barium selenate (I41/a)
functional: DFT-r2SCAN
remark: without LO-TO splitting
highest phonon wavenumber at q = 0 (without LO–TO splitting): 872 cm-1